First-principles data

Task: estimate the GGA-PBE result for MoSi2-type Ti2Zn (I4/mmm, tetragonal).
Answer: net magnetic moment μ 0.00 μB per atom

Task: estimate the r2SCAN+U result for Cs3Fe2F9 (P6_3/mmc, hexagonal) (remark: the magnetic order is undecided).
Answer: net magnetic moment μ 0.71 μB per atom

Q: What does r²SCAN give for sodium hydride (P6_3/mmc, hexagonal)?
A: The net magnetic moment μ is 0.00 μB per atom.

Task: estimate the GGA-PBE result for Y2WOs3 (P6_3/mmc, hexagonal).
Answer: net magnetic moment μ 0.00 μB per atom

Task: estimate the r2SCAN+U result for iron(II) titanate (P1, triclinic) (remark: the magnetic order is undecided).
Answer: net magnetic moment μ 0.40 μB per atom

Q: What does BEEF-vdW give for Hf5Ge3Si (P6_3/mcm, hexagonal)?
A: The net magnetic moment μ is 0.00 μB per atom.

Q: What does r2SCAN+rVV10 give for Cs2CaTa2O7 (I4/mmm)?
A: The net magnetic moment μ is 0.00 μB per atom.

Task: estimate the HSE06+D3 result for ordered Sr0.5Ca0.5S2 (I422, tetragonal).
Answer: net magnetic moment μ 0.00 μB per atom

Q: What does GGA-PBE give for SrGaGeH (P3m1)?
A: The net magnetic moment μ is 0.00 μB per atom.

Q: What does r²SCAN give for K2Ag (P6/mmm, hexagonal)?
A: The net magnetic moment μ is 0.00 μB per atom.

Task: estimate the r²SCAN result for LaAlSi (P4/nmm, tetragonal) (remark: the magnetic order is undecided).
Answer: net magnetic moment μ 0.04 μB per atom

Q: What does r²SCAN give for CoZnAl2 (P4_2nm, tetragonal)?
A: The net magnetic moment μ is 0.00 μB per atom.

Q: What does r²SCAN give for Mn6NiZnSn (Cm, monoclinic)?
A: The net magnetic moment μ is 0.07 μB per atom.

Q: What does r2SCAN+rVV10 give for gallium pollucite (CsGaSi2O6) (I4_1/a, tetragonal)?
A: The net magnetic moment μ is 0.00 μB per atom.

Task: estimate the r2SCAN+D4 result for AgHg2Xe2I5 (Cm, monoclinic).
Answer: net magnetic moment μ 0.00 μB per atom

Task: estimate the r²SCAN result for RbMgCoF6 (Imma).
Answer: net magnetic moment μ 0.00 μB per atom

Task: estimate the r²SCAN result for CeCo3P2 (Pmm2, orthorhombic) (remark: the magnetic order is undecided).
Answer: net magnetic moment μ 0.26 μB per atom

Q: What does r²SCAN give for KInCr2O8 (R-3, rhombohedral)?
A: The net magnetic moment μ is 0.00 μB per atom.

Q: What does r²SCAN give for K9Pb (P63/m)?
A: The net magnetic moment μ is 0.08 μB per atom.

Task: estimate the rev-vdW-DF2 result for potassium tetrabromoplatinate(II) (P4/mmm, tetragonal).
Answer: net magnetic moment μ 0.00 μB per atom

Q: What does r2SCAN+rVV10 give for BeSbHBO4(OH) (P1, triclinic)?
A: The net magnetic moment μ is 0.00 μB per atom.

Q: What does r2SCAN+rVV10 give for Pd2Se3Cl (P-1, triclinic)?
A: The net magnetic moment μ is 0.00 μB per atom.

Q: What does r2SCAN+rVV10 give for BaInSnH (P3m1, trigonal)?
A: The net magnetic moment μ is 0.00 μB per atom.

Q: What does r²SCAN give for wulfenite (PbMoO4) (I41/a)?
A: The net magnetic moment μ is 0.00 μB per atom.